{"formula": "MnAu5", "sg": "Cmmm", "xc": "PBEsol+DMFT", "maximum PM-phase persistent d-shell moment [μ_B]": 3.897, "largest instantaneous d-shell moment m_inst [μ_B]": 3.975}
{"formula": "Ti3Sn(010)", "sg": "Cmcm", "case": "15.6 Å thick film", "xc": "PBEsol+DMFT", "maximum PM-phase persistent d-shell moment [μ_B]": 0.494, "largest instantaneous d-shell moment m_inst [μ_B]": 1.756, "ratio of the quasiparticle effective mass to the band mass": 1.351}
{"formula": "Y5Rh2O12", "sg": "C2/m", "xc": "PBEsol+DMFT", "maximum PM-phase persistent d-shell moment [μ_B]": 0.865, "largest instantaneous d-shell moment m_inst [μ_B]": 1.545, "ratio of the quasiparticle effective mass to the band mass": 2.177}
{"formula": "RuPtAl2", "sg": "Fmm2", "xc": "PBEsol+DMFT", "maximum PM-phase persistent d-shell moment [μ_B]": 0.087, "largest instantaneous d-shell moment m_inst [μ_B]": 1.368, "ratio of the quasiparticle effective mass to the band mass": 1.073}
{"formula": "MgNiO3", "sg": "Pnma", "case": "(001) surface, 7.3 Å film", "xc": "PBEsol+DMFT", "maximum PM-phase persistent d-shell moment [μ_B]": 0.058, "largest instantaneous d-shell moment m_inst [μ_B]": 1.244}
{"formula": "MnN2Se2", "sg": "P-3m1", "case": "-1.5% biaxial strain in the (0001) plane", "xc": "PBEsol+DMFT", "maximum PM-phase persistent d-shell moment [μ_B]": 3.338, "largest instantaneous d-shell moment m_inst [μ_B]": 3.558}
{"formula": "polar orthorhombic ZrO2", "case": "substitutional copper impurity at the zirconium site (Cu(Zr)), sublattice concentration 1/8", "xc": "PBEsol+DMFT", "maximum PM-phase persistent d-shell moment [μ_B]": 0.311, "largest instantaneous d-shell moment m_inst [μ_B]": 0.924}
{"formula": "KNiCl3", "sg": "Pm-3m", "xc": "PBEsol+DMFT", "remark": "not the ground state", "maximum PM-phase persistent d-shell moment [μ_B]": 1.854, "largest instantaneous d-shell moment m_inst [μ_B]": 1.892}
{"formula": "Ni4AgSe8", "sg": "F-43m", "case": "uniaxial [111] strain of +2.4%", "xc": "PBEsol+DMFT", "maximum PM-phase persistent d-shell moment [μ_B]": 0.118, "largest instantaneous d-shell moment m_inst [μ_B]": 1.101, "ratio of the quasiparticle effective mass to the band mass": 1.155}
{"formula": "Mn2FeAs", "sg": "F-43m", "case": "neutral manganese-site vacancy (V(Mn)) (next to 4 Fe and 4 Mn), supercell size: 32 atoms", "xc": "PBEsol+DMFT", "maximum PM-phase persistent d-shell moment [μ_B]": 2.729, "largest instantaneous d-shell moment m_inst [μ_B]": 3.045}
{"formula": "HfNiAuAl", "sg": "P-3m1", "case": "neutral aluminum-site vacancy (V(Al)) (next to 6 Ni), supercell size: 32 atoms", "xc": "PBEsol+DMFT", "maximum PM-phase persistent d-shell moment [μ_B]": 0.052, "largest instantaneous d-shell moment m_inst [μ_B]": 1.021}
{"formula": "Cr2NiAg", "sg": "P4/mmm", "case": "lattice fixed to that of Cr2NiCu", "xc": "PBEsol+DMFT", "maximum PM-phase persistent d-shell moment [μ_B]": 0.607, "largest instantaneous d-shell moment m_inst [μ_B]": 2.129, "ratio of the quasiparticle effective mass to the band mass": 1.577}